DFT results

## GaAlZr6Se2 [Amm2]
HSE06 results
density of states within about 0.4 eV of the Fermi level: 0.445 states/eV per atom
energy of mixing from Zr3AlSe and Zr3GaSe in the Cmcm structure: 0.244 meV/atom

## ordered Mg0.25Hg0.75S [P-43m]
LDA results
mean electron mass: 0.06 electron masses

## Sr2ScO3Br [P4/nmm]
r²SCAN+rVV10 results
field gradient Vzz (Sc): 5.56 ×10²¹ V/m²
field gradient's asymmetry (Sc): 0.00
quadrupole coupling size (Sc): 29.6 MHz
highest NQR line (Sc): 6.34 MHz
field gradient Vzz (Br): 1.73 ×10²¹ V/m²
field gradient's asymmetry (Br): 0.00

## Te50Sb27Ge17Se6 glass
r²SCAN+rVV10 results
remark: a learned potential made the glass
density: 5.62 g/cm³